Simulation summary

Calculations on indium selenide (InSe3) [P1] with r2SCAN and r2SCAN+rVV10 (remark: signs depend on the cell's orientation) yield a linear electrooptic coefficient r11 (electronic only) of 3.79 pm/V, a linear electrooptic coefficient r22 (electronic only) of -2.35 pm/V, a linear electrooptic coefficient r21 (electronic only) of -1.62 pm/V, a linear electrooptic coefficient r42 (electronic only) of 2.32 pm/V, a linear electrooptic coefficient r32 (electronic only) of -1.26 pm/V and a linear electrooptic coefficient r23 (electronic only) of 2.75 pm/V.

Calculations on intermetallic CaLaRh4Sn2 [P-6m2] with r²SCAN yield a density of states at the Fermi energy of 0.57 per eV per atom.

With r²SCAN, we obtain for lanthanum indium bismuth telluride (LaIn2BiTe4) [P2/m] (+3.6% biaxial strain in the (001) plane, other dimensions held) a lowest ω_opt(Γ) (< 0 if imaginary) of -40.16 1/cm.

With PET-OMat-S (machine-learned potential), we obtain for cubic Ba2BiO6Ta [Fm-3m] (at 5 GPa) a volume of 16 Å³/atom.

With r²SCAN, we obtain for the (100) surface of Ni4Au2Si7 [C2/m] (no spin) a specific surface energy of 1.5 J/m^2.

With r2SCAN+rVV10, we obtain for I4O12Sn [P-1] an elastic stiffness constant C11 of 63.5 GPa, an elastic stiffness constant C12 of 33.9 GPa, an elastic stiffness constant C13 of 25.2 GPa, an elastic stiffness constant C22 of 51.1 GPa, an elastic stiffness constant C23 of 35.4 GPa and an elastic stiffness constant C33 of 90.2 GPa.

With r²SCAN, we obtain for strontium cerium magnesium sulfide (Sr2CeMgS5) [Cmc2_1] a me*[100] of 28 m_e.

Calculations on N2NbO2Ta [C2/m] with r²SCAN yield an E_above_hull of 41 meV/atom, a cohesion energy of 6.98 eV/atom, a crystallographic density Dx of 6.84 g cm⁻³ and a formation energy per atom including spin-orbit coupling of -2.041 eV/atom.

With r²SCAN, we obtain for CCaO3 [P321] a max. EO coefficient rij of 1.47 pm/V, a maximum electro-optic figure of merit n³r of 6.40 pm/V and a highest n³r normalized by the relative permittivity in the field direction of 0.72 pm/V.

Calculations on intermetallic Nb10Sn7 [P-31m] with r²SCAN yield a theoretical band gap of 0.0 eV.

Calculations on intermetallic LaNiIr [P-6m2] with r²SCAN yield a volume of 20 Å³/atom.

With r2SCAN+rVV10, we obtain for barium yttrium tantalum sulfide (Ba2YTaS6) [Fm-3m] an average volume of barium atoms by Bader partitioning of 28.2 Å3, an average volume of yttrium atoms by Bader partitioning of 13.4 Å3, an average volume of tantalum atoms by Bader partitioning of 11.4 Å3 and an average volume of sulfur atoms by Bader partitioning of 29.0 Å3.

Calculations on an arsenic dopant on a tungsten site (AsW) in glassy WO3 (mean over sites) with r²SCAN (remark: the same calculation in HSE06 failed its lab check; a learned potential made the glass) yield an E(0/−) - E_VBM of 0.41 eV, an E(−/2−) - E_VBM of 2.76 eV, an E(2−/3−) - E_VBM of 2.01 eV and an E(−/3−) - E_VBM of 2.38 eV.

Calculations on the (312) surface of hafnium indium antimonide (Hf6InSb) [Pm-3] with r²SCAN yield a specific surface energy of 1.7 J/m^2.

With r2SCAN+rVV10, we obtain for Cu(001) on an IrSi(010) substrate an ideal work of separation of 3.49 J/m^2, a work of adhesion (capped at twice the metal surface energy) of 3.49 J/m^2, a Young–Dupré contact angle of 43 ° and an interfacial separation of 1.85 angstrom.

With r²SCAN, we obtain for intermetallic Hf3Ru4Ga [Pmmm] an average Bader charge of Hf of 1.60 e, an average Bader charge of Ru of -1.27 e and an average Bader charge of Ga of 0.28 e.